First-principles data

In experiments on CaSi2 (hexagonal, R-3m), the melting point is 1040 °C. When 3R-CaSi₂ (R3̄m) is calculated with PET-MAD, by thermodynamic integration, the melting point predicted by a universal machine-learning interatomic potential is 1200 K, the ΔH_fus (uMLIP) is 60.3 kJ/mol and the relative volume change upon melting from a universal machine-learning interatomic potential is 0.6 %. In the lab, NiSi2 (Fm-3m) shows a melting point of 993 °C (incongruent (peritectic)). We ran PET-OMat, by thermodynamic integration on fluorite-type NiSi₂ and found that its melting point predicted by a universal machine-learning interatomic potential is 1245 K, its ΔH_fus (uMLIP) is 81.0 kJ/mol and its relative volume change upon melting from a universal machine-learning interatomic potential is 4.3 %. We ran PET-MAD, by thermodynamic integration on W₂Re₁₀C₇ (P6₃/mmc) and found that its melting point predicted by a universal machine-learning interatomic potential is 2557 K, its ΔH_fus (uMLIP) is 1239 kJ/mol and its relative volume change upon melting from a universal machine-learning interatomic potential is 10.3 %. When Pa₂Ni₉P (Pmmm) is calculated with PET-OMat, by thermodynamic integration, the melting point predicted by a universal machine-learning interatomic potential is 1142 K, the ΔH_fus (uMLIP) is 169 kJ/mol and the relative volume change upon melting from a universal machine-learning interatomic potential is 2.5 %. When ThCr2Si2-type SrCo2Si2 (I4/mmm) is calculated with PET-OMat, by thermodynamic integration, the melting point predicted by a universal machine-learning interatomic potential is 1510 K, the ΔH_fus (uMLIP) is 117.5 kJ/mol and the relative volume change upon melting from a universal machine-learning interatomic potential is 10.0 %. When ZnMnS₂ (P3m1) is calculated with PET-OMat, by thermodynamic integration, the melting point predicted by a universal machine-learning interatomic potential is 1143 K, the ΔH_fus (uMLIP) is 69.2 kJ/mol and the relative volume change upon melting from a universal machine-learning interatomic potential is 3.5 %. When LaIrGe₃ (I4mm) is calculated with PET-MAD, by thermodynamic integration, the melting point predicted by a universal machine-learning interatomic potential is 1624 K, the ΔH_fus (uMLIP) is 155.0 kJ/mol and the relative volume change upon melting from a universal machine-learning interatomic potential is 9.2 %. As measured, SrZnF4 (I41/a) has a melting point of 729 °C, or 1002 K. When SrZnF4 (I41/a) is calculated with PET-MAD, by thermodynamic integration, the melting point predicted by a universal machine-learning interatomic potential is 891 K, the ΔH_fus (uMLIP) is 40.2 kJ/mol and the relative volume change upon melting from a universal machine-learning interatomic potential is 1.0 %. We ran PET-MAD, by thermodynamic integration on D03 Ta₃W (Fm3̄m) and found that its melting point predicted by a universal machine-learning interatomic potential is 2463 K, its ΔH_fus (uMLIP) is 148.0 kJ/mol and its relative volume change upon melting from a universal machine-learning interatomic potential is 4.4 %. We ran PET-MAD, by thermodynamic integration on ZrAgIn₂ (P4/mmm) and found that its melting point predicted by a universal machine-learning interatomic potential is 1121 K, its ΔH_fus (uMLIP) is 79.6 kJ/mol and its relative volume change upon melting from a universal machine-learning interatomic potential is 8.7 %. We ran PET-MAD, by thermodynamic integration on ordered W₀.₈₇₅Mo₀.₁₂₅ (Im3̄m) and found that its melting point predicted by a universal machine-learning interatomic potential is 3148 K, its ΔH_fus (uMLIP) is 56.3 kJ/mol and its relative volume change upon melting from a universal machine-learning interatomic potential is 6.0 %. When Na₂CaI₄ (Cmmm) is calculated with PET-MAD, by thermodynamic integration, the melting point predicted by a universal machine-learning interatomic potential is 704 K, the ΔH_fus (uMLIP) is 55.3 kJ/mol and the relative volume change upon melting from a universal machine-learning interatomic potential is 7.5 %. When Li₇Hg₂ (P3̄m1) is calculated with PET-MAD, by thermodynamic integration, the melting point predicted by a universal machine-learning interatomic potential is 528 K, the ΔH_fus (uMLIP) is 46.8 kJ/mol and the relative volume change upon melting from a universal machine-learning interatomic potential is 6.8 %. In the lab, ZrS (phase not stated) shows a melting point of 2099 °C. We ran PET-MAD, by thermodynamic integration on WC-type ZrS (P6̄m2) and found that its melting point predicted by a universal machine-learning interatomic potential is 2334 K, its ΔH_fus (uMLIP) is 95.2 kJ/mol and its relative volume change upon melting from a universal machine-learning interatomic potential is 15.9 %. As measured, NbGe2 (P6222) has a melting point of 1670 °C (congruent). We ran PET-MAD, by thermodynamic integration on C40 NbGe₂ and found that its melting point predicted by a universal machine-learning interatomic potential is 1752 K, its ΔH_fus (uMLIP) is 100.8 kJ/mol and its relative volume change upon melting from a universal machine-learning interatomic potential is 12.5 %.